First-principles data

Calculations on electron transport in Bi1 O6 Y3 (R-3) with HSE06 with spin–orbit coupling (remark: The electrons are so heavy that they may hop rather than move in bands, which the calculation assumes) yield a Seebeck coefficient at 900 K (doping 1e+18 per cm³) of -756 μV/K, a Seebeck coefficient at 900 K (doping 1e+19 per cm³) of -557 μV/K, a Seebeck coefficient at 900 K (doping 1e+20 per cm³) of -358 μV/K and a Seebeck coefficient at 900 K (doping 1e+21 per cm³) of -149 μV/K.
With r2SCAN, we obtain for Mg6 Sr1 Zn2 (P4/mmm) an electrons per atom (filled shells, Zn 3d) of 10 and a band centre from the Fermi level (filled shells, Zn 3d) of -7.34 eV.
With r²SCAN+rVV10, we obtain for As1 Ba8 Bi5 (I-4) a states at the Fermi level per eV per atom of its element (Ba 5d) of 0.37, a states at the Fermi level per eV per atom of its element (Bi 6s) of 0.009, a states at the Fermi level per eV per atom of its element (Bi 6p) of 1.92, a states at the Fermi level per eV per atom of its element (As 4s) of 0.009 and a states at the Fermi level per eV per atom of its element (As 4p) of 0.80.
With r²SCAN+rVV10, we obtain for Bi4 Cu1 Ni2 (Cmcm) a density of 10.6 g/cm³.
With r2SCAN, we obtain for the (10-10) surface plane of Al1 O3 Rh1 (P6₃/mmc) (terminated by AlO₂ over Rh₂O₂) an outer atoms move out from slab middle (Al) of -0.23 Å and an outer atoms move out from slab middle (O) of 0.04 Å.
With PBEsol, we obtain for Cs1 Lu1 Se1 Te1 (R3m) (remark: doubtful) a hole mass (harmonic mean over directions) of 0.370 m_e.
With LMBJ, we obtain for Ag1 B1 C4 P4 (P-43m) a calculated smallest direct gap of 3.664 eV.
Calculations on B4 S7 Sr1 (Pmn2₁) with r2SCAN yield an electron Frohlich coupling of 1.86, an electron polaron binding of 47 meV and a mean longitudinal polar phonon of 25 meV.
Calculations on Ag2 Au1 Ba2 (C2/m) with r2SCAN yield a volume of 32 Å³/atom.
Calculations on the (100) surface plane of Ca₂MgSi₂O₇ (dicalcium magnesium disilicate) (P2₁/c) (terminated by half a layer of O over Ca, from the bulk band edges) with r2SCAN yield a surface ionization energy of 6.5 eV.
Calculations on Cu1 La1 (Pm-3m) with r2SCAN yield a unscreened plasma energy of free electrons of 5.53 eV, a lowest plasmon of 10.96 eV, a plasmonic quality −ε1/ε2 at 633 nm of 0.11, a sunlight absorbed by an opaque piece of 41 %, a daylight through a 10 nm film of 28 % and a mean interband ε2 from 800 to 2500 nm of 19.
With r2SCAN, we obtain for Be2 Co3 V1 (Cmmm) a net magnetic moment of 0.0 μB/atom.
With r²SCAN+rVV10, we obtain for Au1 Gd1 Sn1 Te3 (Cmcm) a nearest neighbours (Au–Te) of 2.77 Å, a nearest neighbours (Gd–Te) of 3.12 Å and a nearest neighbours (Sn–Te) of 3.20 Å.
Calculations on Ni2 Rb1 S3 (R-3m) with r2SCAN yield a distance to the next valence band of 0.00 eV.
With r²SCAN+rVV10, we obtain for S2 Te2 Ti1 W1 (P-6m2) (+2% uniaxial strain parallel to [11-20]) a lowest optical phonon at the zone centre (negative if imaginary) of 29.29 cm⁻¹.
Calculations on electron transport in Sr(N₃)₂ (strontium diazide) (Fddd) with r²SCAN with spin–orbit coupling yield a Seebeck coefficient at 900 K (doping 1e+18 per cm³) of -643 μV/K, a Seebeck coefficient at 900 K (doping 1e+19 per cm³) of -446 μV/K, a Seebeck coefficient at 900 K (doping 1e+20 per cm³) of -254 μV/K and a Seebeck coefficient at 900 K (doping 1e+21 per cm³) of -102 μV/K.